Computed values

r2SCAN+rVV10 run on La₄SnAs₂Te (P2/m) finished: calculated E_gap = 0.00 eV
an optimally tuned hybrid with spin-orbit coupling run on Cu₂MgSiSe₂S₂ (C2) finished: calculated E_gap = 2.76 eV
HSE06 hybrid DFT run on gallium bismide (P2₁/m) finished: calculated E_gap = 0.00 eV
HSE06 hybrid DFT run on TlMnSn₂Cl₈ (P1̄) finished: calculated E_gap = 1.40 eV
r2SCANh run on CaZrN2 (P4/nmm) finished: calculated E_gap = 2.61 eV
HSE06 hybrid DFT run on ordered Mg₀.₄Cd₀.₆S₀.₂Te₀.₈ (Imm2), (1 0 0) facet, thickness t = 4.5 Å finished: calculated E_gap = 3.25 eV
DFT (PBEsol) run on Cd2Hg2S3Se (Pm), -0.75% biaxial strain in the (010) plane (remark: doubtful: the gap is so narrow that the bands may be crossed or inverted) finished: calculated E_gap = 0.05 eV